Sr$_{6}$GaN$_{2}$ [C2/m] was studied in r²SCAN+rVV10, where its formation energy per atom equals -0.52 eV atom⁻¹.